Simulation summary

Sr5PtAu (P21/m) by DFT (r2SCAN) → unit cell volume (14 atoms) 546.6 Å³, volume per atom 39.04 Å³
Ag3AsSe4 (I-42m) by DFT (r2SCAN) → unit cell volume (Z = 2) 418.2 Å³, volume per atom 26.14 Å³
IrPb (P63/mmc) by TM → unit cell volume (Z = 2) 83.07 Å³
Mg3Hf2TiPd6 (Cmmm) by hybrid DFT (HSE06) → unit cell volume (24 atoms) 409.6 Å³, volume per atom 17.07 Å³
Sr4Pt3Cu (Pmm2) by DFT (r2SCAN) → unit cell volume 213.8 Å³, number of formula units Z 1
Mn3CrO8 (P1) by r2SCAN+U → unit cell volume (12 atoms) 136.7 Å³, volume per atom 11.39 Å³
In3GaO6 (R3) by SevenNet-0+D3(BJ) (machine-learned potential) → unit cell volume (hexagonal axes) 365.7 Å³, number of atoms in the cell 30
HfPtSe2Te2 (P3m1) by r2SCAN+D3(BJ) → unit cell volume (6 atoms) 156.4 Å³